Simulation summary

## monoclinic Cr₂MoO₈ (chromium molybdenum oxide) (space group Cm, #8)
r²SCAN+U+rVV10 results
me* along b: 1.8 m_0
conduction-band effective mass along c: 5.8 m_0

## rhombohedral TiFeBiCaO₆ (space group R3, #146)
r²SCAN+U results
average volume per atom: 11.9 Å3/atom

## Cu2Al2SeS3 (space group C2), +2% uniaxial strain along [010]
r²SCAN+D3(BJ) results
average volume per atom: 18.9 Å3/atom

## triclinic Ag₅AsSe₄ (space group P1, #1)
r²SCAN + spin-orbit coupling results
remark: The undoped crystal's own electrons and holes change the coefficient by 10 μV/K or more up to 10¹⁸ per cm³ at 900 K, and the second set's often at heavier doping and lower temperature too. Those values hang on the gap, and on giving electrons and holes the same relaxation time. r2SCAN usually makes a gap too narrow. HSE06 gives these bands a gap of 1.52 eV
ratio of electrical conductivity to relaxation time at 600 K without doping: 0.00024 ×10¹⁸ per Ω m s
ratio of electrical conductivity to relaxation time at 900 K without doping: 0.014 ×10¹⁸ per Ω m s

## tetragonal CuAl₂O₄ (copper aluminate) (space group I4₁/amd, #141)
r²SCAN+U results
Curie-Weiss temperature θCW: -17 K

## SrZn(OH)4·H2O (space group P-1)
DFT-r2SCAN results
remark: without LO-TO splitting
highest phonon wavenumber at q = 0 (without LO–TO splitting): 3798 1/cm

## monoclinic Sc₃AuN (scandium gold nitride) (space group C2/c, #15)
DFT-r2SCAN results
imaginary part of the interband dielectric function at 0.5 eV: 23
imaginary part of the interband dielectric function at 0.75 eV: 14
imaginary part of the interband dielectric function at 1 eV: 15
imaginary part of the interband dielectric function at 1.25 eV: 17
imaginary part of the interband dielectric function at 1.5 eV: 13
imaginary part of the interband dielectric function at 2 eV: 11

## tetragonal Pd₂SrSiAs (space group I4mm, #107)
DFT-r2SCAN results
ħω_p (intraband, unscreened): 4.59 eV
lowest principal unscreened plasma frequency: 3.98 eV
lowest plasmon energy: 13.96 eV
−ε′/ε″ (633 nm): 0.16
percentage of solar radiation absorbed by an opaque slab: 48 %
light transmittance τv of a 10 nm layer: 46 %

## monoclinic Mg(IO₃)₂·4H₂O (space group P2₁/c, #14)
r²SCAN+rVV10 results
distance between the nearest hydrogen and oxygen atoms: 0.98 angstrom
distance between the nearest iodine and oxygen atoms: 1.81 angstrom
distance between the nearest magnesium and oxygen atoms: 2.01 angstrom

## Ti3SiC2 on H-terminated diamond(001)
r²SCAN with HSE06 band edges results
remark: this method failed its lab check
Ec − EF at the interface: 4.84 eV

## CdI2-type zirconium ditelluride, +1.5% [11̄00] uniaxial strain
DFT (LDA) results
average volume per atom: 28.4 Å3/atom

## orthorhombic Y-Au compound YAu (space group Cmcm, #63)
DFT-r2SCAN results
remark: without LO-TO splitting
highest phonon wavenumber at q = 0 (without LO–TO splitting): 156 1/cm

## rhombohedral Sc-Mn-Ni compound Sc₂Mn₃Ni(022̄1) slab (space group R3̄m, #166)
DFT-r2SCAN results
surface formation energy: 1.72 J m⁻²

## Fe6Si (space group R-3m)
DFT-r2SCAN results
distance between nearest iron atoms: 2.43 angstrom
distance between the nearest iron and silicon atoms: 2.47 angstrom

## orthorhombic ZnCu₂SiSe₂Te₂ (space group Fmm2, #42)
DFT-r2SCAN results
lowest optical-branch frequency at the BZ center (negative for an imaginary mode): 57.41 1/cm
orientation-averaged phonon thermal conductivity at room temperature: 5.560 W/m-K
average lattice thermal conductivity of the isotopically pure crystal at room temperature: 5.636 W/m-K

## Na2NbO2(AsO4) (space group C2/c), (110) surface, ending in 2 O over Na, from the bulk band edges
DFT-r2SCAN results
E_vac − E_CBM: 3.58 eV

## tetragonal Sr-Sc-In compound SrScIn₂ (space group P4/mmm, #123)
DFT-r2SCAN results
Sr 4d partial density of states at the Fermi level per eV per Sr atom: 0.45
Sc 3d partial density of states at the Fermi level per eV per Sc atom: 0.94
In 5s partial density of states at the Fermi level per eV per In atom: 0.052
In 5p partial density of states at the Fermi level per eV per In atom: 0.37

## Mg2SnF6 (space group P-31m), electrons
HSE06 + spin-orbit coupling results
maximum power factor divided by relaxation time at room temperature: 14 ×10¹⁰ W/(m K² s)
maximum power factor divided by relaxation time at 600 K: 35 ×10¹⁰ W/(m K² s)
maximum power factor divided by relaxation time at 900 K: 49 ×10¹⁰ W/(m K² s)

## Na2ScF5 (space group Cmcm)
r²SCAN shifted to the HSE06 gap results
na(589 nm): 1.35
refractive index n along [010] at λ = 589 nm: 1.37
n (E ∥ c, λ = 589 nm): 1.38

## cubic Ba₂FeCmO₆ (space group Fm3̄m, #225)
r²SCAN+U results
electric field gradient (EFG) Vzz at barium nuclei: 0.00 ×10²¹ V/m²
electric field gradient (EFG) Vzz at iron nuclei: 0.00 ×10²¹ V/m²
Vzz(Cm): 0.00 ×10²¹ V/m²
electric field gradient (EFG) Vzz at oxygen nuclei: 8.10 ×10²¹ V/m²
EFG asymmetry parameter η at the O site: 0.00
O quadrupolar coupling constant CQ (absolute value): 5.01 MHz

## monoclinic B₈O (space group Cm, #8), electrons in the conduction band
HSE06 + spin-orbit coupling results
absolute Seebeck coefficient S(T = 900 K) at doping level N = 1e+18 cm⁻³: -734 μV/K
absolute Seebeck coefficient S(T = 900 K) at doping level N = 1e+19 cm⁻³: -536 μV/K
absolute Seebeck coefficient S(T = 900 K) at doping level N = 1e+20 cm⁻³: -339 μV/K
absolute Seebeck coefficient S(T = 900 K) at doping level N = 1e+21 cm⁻³: -149 μV/K

## zinc-blende InAs (space group F-43m)
r²SCAN+rVV10 results
linear pressure coefficient of Eg: 90.6 meV/GPa
theoretical dE_g/d ln V: -5.41 eV
theoretical slope of the minimum direct gap vs. ln(V/V0): -5.41 eV
B: 59.6 GPa
measured: pressure slope of the gap 98 meV/GPa, bulk modulus 61 GPa

## orthorhombic NbNiTe₅ (niobium nickel telluride) (space group Cmcm, #63)
r²SCAN+rVV10 results
shear modulus: 18.3 GPa
elastic modulus (E): 47.2 GPa
ν: 0.29
mass density: 7.04 g cm⁻³
B: 31.8 GPa
universal elastic anisotropy (AU): 7.0

## tetragonal ZnPbAs₂ (zinc lead arsenide) (space group I4̄2d, #122)
DFT-PBEsol results
remark: metallic, and in good metals electrons carry most of the heat; the lattice part leaves out scattering by electrons, so may be too high
lowest optical-branch frequency at the BZ center (negative for an imaginary mode): 45.64 1/cm
orientation-averaged phonon thermal conductivity at room temperature: 7.571 W/m-K
phonon thermal conductivity perpendicular to the c-axis at room temperature: 7.571 W/m-K
c-axis κ_lat at room temperature: 7.571 W/m-K
average lattice thermal conductivity of the isotopically pure crystal at room temperature: 7.616 W/m-K

## Mg(OH)₂/MoSi₂N₄ bilayer
r²SCAN+rVV10 with HSE06 band edges results
conduction band offset (Mg(OH)₂ relative to MoSi₂N₄): 2.66 eV

## hexagonal NbTiCN (space group P6̄m2, #187), neutral nitrogen on the carbon site (next to 4 Nb and 1 Ti), 36-atom host supercell, chemical potentials taken from the elemental phases
DFT-HSE06 results
remark: doubtful: it includes the strain energy of another functional's geometry
defect formation energy: -1.20 eV

## rhombohedral molybdenum disulphide, ε = +2% along [11̄00], all other strain components zero
LDA+SOC results
energy difference ΔE with respect to the unstrained lattice: 4.948 meV per atom
uniaxial stress (tension positive): 4.596 GPa

## monoclinic Tl₂CuPaSe₄ (thallium copper protactinium selenide) (space group P2/m, #10)
DFT-HSE06 results
theoretical smallest direct gap: 0.85 eV
theoretical band gap with SOC: 0.69 eV
theoretical direct band gap with SOC: 0.69 eV

## monoclinic CoSrTeO₅ (space group C2/c, #15)
r²SCAN+U results
O 2p orbital occupancy per atom: 5.1
centre of gravity of the occupied O 2p states with respect to the top of the valence band: -3.12 eV

## orthorhombic CsHg₂AlS₄ (cesium mercury aluminum sulfide) (space group I222, #23)
r²SCAN+rVV10 results
Al quadrupolar coupling constant CQ (absolute value): 0.816 MHz
Al NQR frequency ν_NQR (highest line): 0.229 MHz
electric field gradient (EFG) Vzz at sulfur nuclei: 14.0 ×10²¹ V/m²
EFG asymmetry parameter η at the S site: 0.74
S quadrupolar coupling constant CQ (absolute value): 23.6 MHz
S NQR frequency ν_NQR (highest line): 12.8 MHz

## tetragonal cadmium diphosphide, vacancy on the phosphorus sublattice, 8b site (0.02, 0.02, 0.63), under growth conditions most favorable to the defect
r²SCAN with HSE06 band edges results
remark: further charges may be stable
formation energy at the VBM for charge state +1: 1.23 eV
formation energy at the VBM for charge state 0: 2.07 eV
formation energy at the VBM for charge state -1: 3.16 eV

## Cs2Tl3Cl5 (space group C2/m)
DFT-HSE06 results
theoretical band gap Eg: 3.73 eV